formula; symmetry; system; method; remark; result; measured
cubic AlB₃P₄; #215; -; SCAN; -; theoretical VBM–CBM gap 1.21 eV; -
tetragonal AgMo₃; #123; -; PBE; -; compression modulus 179 GPa; -
TaZr2NbN4; P-6m2; -; PBEsol; -; compression modulus 304 GPa; -
trigonal TiSi₂C₃; #156; (0001) biaxial strain, ε = +1.5%; PBEsol; -; out-of-plane strain normal to (0001) -0.663 %; -
hexagonal LuMgAl; #189; -; r2SCAN; -; formation energy -0.29 eV atom⁻¹; -
trigonal Pd₂CuAu; #156; -; r2SCAN; -; "in-plane ρλ product 7.484 10⁻¹⁶ Ω m²; ρ0λ along c 15.73 10⁻¹⁶ Ω m²"; -
rhombohedral LiHSe; #160; -; PBE; -; volume 20.4 Å3/atom; -
hexagonal Na₃Sb; -; (0001) biaxial strain, ε = +2%; r2SCAN; -; "hole effective mass (harmonic mean over directions) 0.340 m0; strain energy 3.572 meV/atom; direction-averaged in-plane stress σip (positive for tension) 1.043 GPa"; -
orthorhombic CaPbTi₂O₆; #25; -; revTPSS; -; theoretical direct gap Eg,dir 2.698 eV; -
monoclinic Na₂MnCl₆; #14; -; r2SCAN+U; -; "crystal density 2.53 g/cm³; energy relative to the most stable decomposition products -5 meV/atom"; -
rhombohedral HfCl; #166; -; PBE; -; "crystal density 7.13 g/cm³; energy relative to the most stable decomposition products -106 meV/atom; cohesive energy Ec 5.20 eV atom⁻¹; DOS at the Fermi level 0.20 per eV per atom"; -
rock salt AgCl; #225; -; PBE0; -; net magnetization 0.00 Bohr magnetons per atom; -
tetragonal Ba₂SrSn₂O₇; #139; -; r2SCAN; -; theoretical VBM–CBM gap 2.87 eV; -
hexagonal BaRhO₃; #194; double counting: following, kelvin: 600; PBEsol+DMFT at 600 K, paramagnetic; -; "charge gap of the paramagnetic DMFT solution 0.0 eV; m*/m_DFT from DMFT 1.2; Sommerfeld coefficient γ per formula unit from DMFT 9.7 mJ/(mol K²); largest screened local moment along one axis from paramagnetic DMFT 0.2 Bohr magnetons; highest DMFT-calculated instantaneous local moment along the quantization axis 1.36 Bohr magnetons"; -
CuRhAl2; P4/mmm; -; MACE-MPA-0 (machine-learned potential); -; min. optical phonon freq. at Γ (imag. as negative) 83.29 cm-1; -
cubic Co₃NiAl₄; #229; -; revTPSS; doubtful: it includes the strain energy of another functional's geometry; formation energy -0.61 eV atom⁻¹; -
TiMo; Fd-3m; -; PBEsol; -; volume 15.4 Å3/atom; -
PdAu2; Cmcm; -; r2SCAN; -; "crystal density 16.69 g/cm³; energy relative to the most stable decomposition products -3 meV/atom; cohesive energy Ec 3.75 eV atom⁻¹; DOS at the Fermi level 0.29 per eV per atom"; -
trigonal Rb₃Co₂H₉; #164; -; r2SCAN; -; volume 13.2 Å3/atom; -
tetragonal Rb₃Mn₄F₁₂; #123; -; r2SCAN+U; -; "crystal density 4.09 g/cm³; energy relative to the most stable decomposition products 14 meV/atom; DOS at the Fermi level 0.16 per eV per atom"; -
cubic MgCo₇; #229; -; r2SCAN; -; "crystal density 7.88 g/cm³; cohesive energy Ec 4.29 eV atom⁻¹; DOS at the Fermi level 0.67 per eV per atom"; -
Y4GaSb; I4mm; -; r2SCAN; -; "crystal density 5.47 g/cm³; energy relative to the most stable decomposition products 54 meV/atom; cohesive energy Ec 4.36 eV atom⁻¹; DOS at the Fermi level 0.69 per eV per atom"; -
cubic Mn₃RuN; #221; -; r2SCAN; -; "spin polarization of the current (negative for minority spin) 0.0 %; smallest principal plasma frequency 2.85 eV; largest principal plasma frequency 2.85 eV; ρλ 18.8 10⁻¹⁶ Ω m²; ρ0λ along the optimal transport axis 18.8 10⁻¹⁶ Ω m²; resistivity–mean free path product along the least favorable axis 18.8 10⁻¹⁶ Ω m²"; -
tetragonal NaBF₄; #88; -; HSE06; -; formation energy -3.08 eV atom⁻¹; NaBF4 (Cmcm): formation enthalpy = -1844.7 kJ/mol (298 K)
tetragonal RhPtAl₂; #123; -; PBEsol; -; "lattice parameter a 3.094 Å; cell length c 5.744 Å; crystal density 10.63 g/cm³; mean nearest-neighbour distance 2.607 Å"; -
cubic LiPrHoAl; #216; -; PBEsol; -; "αK_T (PBEsol, 300 K) 1.60 MPa/K; magnitude of (∂P/∂T)_V at 300 K from PBEsol 1.60 MPa/K"; -
NaTl2GaF6; Fm-3m; -; r2SCAN with spin-orbit coupling; -; bandgap computed using r2SCAN with SOC 4.66 eV; -
hexagonal ScRe₂; #194; -; r2SCAN; -; "crystal density 13.48 g/cm³; energy relative to the most stable decomposition products -175 meV/atom; cohesive energy Ec 6.75 eV atom⁻¹; DOS at the Fermi level 0.66 per eV per atom"; -
monoclinic RbLu₂ScO₅; #12; -; r2SCAN+rVV10; -; volume 15.3 Å3/atom; -
tetragonal MnAlN₂; #122; -; r2SCAN; -; "crystal density 4.18 g/cm³; energy relative to the most stable decomposition products 191 meV/atom; cohesive energy Ec 5.02 eV atom⁻¹"; -
rhombohedral Sr₂N; #166; at the lattice parameters of Ca₂N; PBEsol; -; "second-order elastic constant C13 28.11 GPa; second-order elastic constant C33 99.22 GPa; second-order elastic constant C44 3.29 GPa; ν (Hill average) 0.385"; -
orthorhombic GeF₂; #19; -; r2SCAN+D4; -; "crystal density 3.91 g/cm³; energy relative to the most stable decomposition products 11 meV/atom"; density = 3.64 g/cm³ (orthorhombic, 298 K)